Calculated properties

1. HfOSe in P213: r²SCAN magnetic moment 0.00 μB per formula unit
2. wolframite-type zinc tungstate: r²SCAN+rVV10 magnetic moment 0.00 μB per formula unit
3. Br3CrTeV in Pmc21: r²SCAN+U+rVV10 magnetic moment 6.0 μB per formula unit
4. As5LiO12 in P-31m: HSE06 magnetic moment 0.00 μB per formula unit
5. AgBi2Y in P4/nmm: r²SCAN magnetic moment 0.00 μB per formula unit
6. AgCs2PaTe4 in Fddd: r²SCAN magnetic moment 0.00 μB per formula unit
7. Li2CoP2O7 in C2/c: r²SCAN+U magnetic moment 0.00 μB per formula unit
8. FeLi11O28W7 in Cm: r²SCAN+U magnetic moment 0.00 μB per formula unit
9. PtNi2 in Cmcm: HSE06 magnetic moment 2.21 μB per formula unit
10. Au2Be3Pd in P4mm: r²SCAN magnetic moment 0.00 μB per formula unit
11. Co2FeNi in P4mm: PBEsol (remark: another spin order may be lower) magnetic moment 6.31 μB per formula unit
12. CoCuPd4W2 in P4/mmm: PBEsol (remark: another spin order may be lower) magnetic moment 2.59 μB per formula unit